Computed values

Compound; Symmetry; Functional; Result
chalcopyrite AuInS₂; -; PET-OMAD-S (machine-learned potential); unit cell volume (Z = 4) 379.2 Å³
RbNaMnO₂; Cccm; PBE+U; "unit cell volume 687.6 Å³; number of atoms in the cell 40; volume per atom 17.19 Å³"
Hf₃GaC; Pm3̄m; MS-B86bl; "unit cell volume 86.71 Å³; number of atoms in the cell 5"
phosphorus(V) sulfide (P₄S₁₀); P1̄; r²SCAN+D4; "unit cell volume 710.4 Å³; number of formula units Z 2; volume per atom 25.37 Å³"